| Compound | Symmetry | Functional | Remark | K/μ | Longitudinal speed of sound [km s⁻¹] | Transverse sound velocity [km s⁻¹] | Average sound speed v_avg [km s⁻¹] | Characteristic Debye temperature Θ [K] | κL,min [W/m-K] |
|---|---|---|---|---|---|---|---|---|---|
| Au1 Ga3 Mg3 Pt2 | P-62m | r2SCAN meta-GGA | metallic, and in good metals electrons carry most of the heat | 2.74 | 3.88 | 1.92 | 2.16 | 250 | 0.65 |
| CaLaAgTe3 | P21/m | r2SCAN+rVV10 | - | 1.86 | 3.45 | 1.93 | 2.15 | 203 | 0.41 |
| C6H8O4 | P-1 | r2SCAN+rVV10 | - | 1.99 | 4.12 | 2.26 | 2.52 | 367 | 1.1 |
| ScAu6In | C2/m | r2SCAN meta-GGA | metallic, and in good metals electrons carry most of the heat | 4.75 | 3.28 | 1.33 | 1.51 | 171 | 0.48 |
| Ag1 Cs2 S4 Ta1 | Fddd | r2SCAN+rVV10 | - | 2.47 | 2.56 | 1.31 | 1.47 | 138 | 0.29 |
| Cu1 Dy1 Pb1 Se3 | Pnma | r2SCAN meta-GGA | - | 2.02 | 3.37 | 1.84 | 2.05 | 211 | 0.47 |
| Rh4PdZn5 | P4/mmm | r2SCAN meta-GGA | metallic, and in good metals electrons carry most of the heat | 2.34 | 5.31 | 2.77 | 3.10 | 389 | 1.1 |
| Ag2In2Se3S | C2 | r2SCAN+rVV10 | - | 2.82 | 3.10 | 1.52 | 1.71 | 171 | 0.39 |
| Mg1 Ru3 V2 | P4/mmm | r2SCAN meta-GGA | metallic, and in good metals electrons carry most of the heat | 1.76 | 6.34 | 3.60 | 4.01 | 496 | 1.3 |
| Ga3 La1 Pd1 | Cmcm | r2SCAN meta-GGA | metallic, and in good metals electrons carry most of the heat | 2.08 | 4.48 | 2.42 | 2.71 | 298 | 0.71 |
| WPt6In | P4/mmm | r2SCAN meta-GGA | metallic, and in good metals electrons carry most of the heat | 2.84 | 4.32 | 2.11 | 2.37 | 282 | 0.76 |
| Ag1 F4 Mg1 | P2_1/c | r2SCAN meta-GGA | - | 2.97 | 5.17 | 2.49 | 2.80 | 360 | 1.0 |
| Ag1 Cu3 O12 V4 | Im-3 | r2SCAN meta-GGA | - | 2.11 | 8.08 | 4.36 | 4.86 | 683 | 2.1 |
| B1 Nb3 P1 | Cmcm | r2SCAN meta-GGA | metallic, and in good metals electrons carry most of the heat | 1.91 | 7.00 | 3.88 | 4.33 | 527 | 1.4 |
| As4 Ge1 Si2 | I-42m | r2SCAN meta-GGA | - | 1.48 | 4.92 | 2.93 | 3.25 | 343 | 0.76 |
| C8H6CdClN3O3S | P2_1 | r2SCAN+rVV10 | - | 2.99 | 4.05 | 1.95 | 2.19 | 290 | 0.88 |